Computed values

rhombohedral LiAl2SbO6 [R3, no. 146] | r²SCAN+SOC | valence-band spin-splitting energy 6 meV | conduction-electron spin splitting 0.00 meV